Simulation summary

crystal; method; remark; Schottky barrier to the conduction band [eV]; Schottky barrier to the valence band [eV]
NiSi2 on CdSe(000-1); r²SCAN with HSE06 band edges; "this method failed a lab check: a barrier's change between two contacts on one III–V crystal; this method failed a lab check: a barrier's change between two nitrides or other such compounds on Si or Ge"; 0.60; 0.81